r2SCAN+rVV10 predicts that Pm$\bar{3}$m ruthenium aluminide (100) grown on Fm$\bar{3}$m lead polonide (100) (remark: this method failed a lab check: work of separation) has a work of separation of 2.95 J m⁻².

r2SCAN+U+rVV10 gives NiCo$_{2}$O$_{6}$ (space group C2/m) an avg. spin mag. moment per Co (own + induced) of 1 μ_B.

r2SCAN meta-GGA predicts that ScHfPd$_{3}$ (space group C2/m) has a plasma energy ħω_p of 3.52 eV, a root-mean-square Fermi velocity of 4.25 ×10⁵ m/s, a figure of merit ρ$_{0λ}$ of 18.6 ×10⁻¹⁶ Ω m², a smallest principal plasma frequency of 3.09 eV, a ħω_p (max) of 4.08 eV and a ρλ product along the best axis of 14.9 ×10⁻¹⁶ Ω m².

r2SCAN meta-GGA predicts that HfZrCN (space group R3m) has a formation enthalpy of -1.5 eV/atom.

r2SCAN+rVV10 gives triclinic InPSe3S (space group #1) (for T = 300 K) a phonon thermal conductivity of 2.3 W/(m K), a lattice thermal conductivity κ$_{pure}$ of isotopically pure material of 2.3 W/(m K), a polycrystalline lattice thermal conductivity (100 nm grain size) of 1.5 W/(m K), a thermal diffusivity of the lattice of 1.6 mm²/s, a C$_{V}$ per unit volume of 1.40 MJ/(m³ K) and a heat-capacity-weighted anharmonic linewidth-to-frequency ratio in percent of 1.4.

r2SCAN+rVV10 gives Fddd titanium digermanide (010) grown on Pnnm iron diphosphide (001), lattice match 4 a d$_{min}$ (film–substrate) of 2.24 Å and an interfacial dipole energy of -0.354 eV.

r2SCAN meta-GGA gives the (100) surface plane of Rb$_{2}$Li$_{2}$SiO$_{4}$ (space group P$\bar{1}$) a surface energy γ of 0.5 J m⁻².

Boltzmann transport with scattering in proportion to the density of states (r2SCAN's bands fitted to HSE06's, with spin-orbit coupling) gives Cs2Ti4O9 (space group C2/m) a thermoelectric power for 10²¹ electrons/cm³ at 600 K assuming a relaxation time inversely proportional to the density of states of -38 μV K⁻¹ and a Seebeck coefficient at 600 K and a hole concentration of 10²¹ cm⁻³ with a scattering rate proportional to the density of states of 161 μV K⁻¹.

r2SCAN meta-GGA predicts that Ca$_{2}$Cd$_{2}$ZnTe$_{5}$ (space group R3m) has an electron effective mass of 0.15 m₀.

r2SCAN meta-GGA gives Sc2Rh5InGe2 (space group P4/mbm) an occupation n_3d per Sc atom of 1.7, a centroid of the occupied Sc 3d PDOS (E$_{F}$ = 0) of -2.70 eV, an occupation n_4d per Rh atom of 8.4, a centroid of the occupied Rh 4d PDOS (E$_{F}$ = 0) of -2.89 eV, an occupation n_5s per In atom of 1.1 and a centroid of the occupied In 5s PDOS (E$_{F}$ = 0) of -6.61 eV.

HSE06 hybrid DFT gives a $\mathrm{N_{S}}$ center in kermesite (Sb$_{2}$OS$_{2}$) (on the 2i (0.49, 0.31, 0.2) site) (remark: further charges may be stable) a (0/1-) acceptor level above the valence band of 0.15 eV and a (0/1-) acceptor level below the conduction band of 1.81 eV.

r2SCAN meta-GGA predicts that the (0001) surface plane of Th$_{3}$N$_{4}$ (space group R$\bar{3}$m) (top layer N, then Th, from the bulk band edges) has an E$_{vac}$ − E$_{CBM}$ of 2.6 eV.

r2SCAN meta-GGA gives amorphous Fe–W–B alloy (67 at.% Fe, 12 at.% W and 21 at.% B) (remark: a learned potential made the glass) a ρ of 9.353 g/cm3, a mean coordination number of 12.1, a mean bond distance of 2.496 Å and a formation energy of 0.0876 eV/atom.

r2SCAN+rVV10 predicts that Eu$_{2}$SeBr$_{2}$ (space group P$\bar{3}$m1) has a mean atomic volume of 32 Å³ per atom.

r2SCAN meta-GGA predicts that Eu2Ni12P7 (space group P-6) has a plasma energy ħω_p of 2.14 eV, a root-mean-square Fermi velocity of 1.72 ×10⁵ m/s, a figure of merit ρ$_{0λ}$ of 20.5 ×10⁻¹⁶ Ω m², a smallest principal plasma frequency of 1.51 eV, a ħω_p (max) of 3.03 eV and a ρλ product along the best axis of 11.1 ×10⁻¹⁶ Ω m².

r2SCAN+rVV10 predicts that Pm$\bar{3}$m LaZn(110) grown on P6$_{3}$/mmc carbon(0001) has a work of separation of 0.86 J m⁻², a d$_{min}$ (film–substrate) of 2.70 Å and a contact potential of -1.12 eV.